Simulation summary

1. titanium nitride (Ti3N) (space group Cmmm): HSEsol lowest optical phonon at the zone centre (negative if imaginary) 173.2 cm⁻¹
2. potassium technetium oxide (K3TcO4) (space group Pmn21): HSE06 hybrid DFT calculated least direct gap 2.49 eV, calculated band gap with spin-orbit coupling 2.40 eV
3. lead phosphide (Pb3P4) (space group P-43m): DFT (PBEsol) bulk modulus 22 GPa
4. K2FeSO4F3 (space group Pbcn): r²SCAN+U largest spin moment within a sphere 4.01 μB, mean spin splitting in the top 1 eV of filled states 0.001 eV, mean spin splitting in the bottom 1 eV of empty states 0.00 eV, best other order less best altermagnet 0.0 meV per magnetic atom
5. AgInSe2 (silver indium diselenide) (space group R-3m), (10-11) surface, top layer a half layer of Ag, then Se: r2SCAN meta-GGA outer atoms move out from slab middle (Ag) -1.02 Å
6. Fe3Ni2 (space group P4/mmm): DFT (PBEsol) lattice constant a 2.444 Å, lattice constant c 18.11 Å, density 8.748 g/cm³, mean distance to the nearest neighbour 2.444 Å
7. YNi/AlGaN2(0001) stack: r2SCAN meta-GGA interface energy 0.42 J/m²
8. BaPtBiAs (space group Cmcm): r²SCAN+rVV10 field gradient Vzz (Ba) 2.26 ×10²¹ V/m², field gradient's asymmetry (Ba) 0.42, quadrupole coupling size (Ba) 12.9 MHz, highest NQR line (Ba) 6.63 MHz, field gradient Vzz (Bi) -77.7 ×10²¹ V/m², field gradient's asymmetry (Bi) 0.19
9. sodium technetium nitride (Na3TcN3) (space group P21/c): r2SCAN meta-GGA field gradient Vzz (Tc) -8.87 ×10²¹ V/m², field gradient's asymmetry (Tc) 0.72, quadrupole coupling size (Tc) 27.7 MHz, highest NQR line (Tc) 4.41 MHz
10. Sr2Pd5Zn5 intermetallic (space group Pmmm): r2SCAN meta-GGA unscreened plasma energy of free electrons 4.62 eV, least unscreened plasma energy over polarisations 3.53 eV, lowest plasmon 6.44 eV, plasmonic quality −ε1/ε2 at 633 nm 0.84, sunlight absorbed by an opaque piece 33 %, daylight through a 10 nm film 37 %
11. alpha-YDS (space group P-1), neutral O vacancy (VO) (site 10 of 14), 44 atoms per supercell: HSE06 hybrid DFT mean outward shift of the defect site's first shell of neighbours -0.165 Å, largest shift of a host atom 0.165 Å
12. Na2PtH4 (space group I4/mmm): r²SCAN shifted to the HSE06 gap onset of direct absorption at 1 per μm 3.25 eV, calculated onset above band gap 0.03 eV, onset of direct absorption at 10 per μm 3.97 eV, direct absorption at 589 nm 0.00 per μm, efficiency of an ideal solar cell 0.5 μm thick by direct absorption 2.5 %
13. lithium rhodium hydride (LiRhH3) (space group Pm-3m): r2SCAN meta-GGA permittivity at 633 nm (ε1) -4.4, permittivity at 633 nm (ε2) 4.8
14. Cs2CaGeCl6 (space group Fm-3m): r²SCAN+rVV10 bulk modulus 31 GPa
15. radium calcium neptunium oxide (Ra2CaNpO6) (space group C2/m): r²SCAN+U energy above hull 0.0 meV/atom, density 8.18 g/cm³
16. rubidium thorium fluoride (Rb2ThF6) (space group P-62m), substitutional La impurity at the Th site (LaTh): r²SCAN with HSE06 band edges transition level below conduction band (+1/0) 8.29 eV, transition level above valence band (0/-1) 1.43 eV, transition level below conduction band (0/-1) 7.30 eV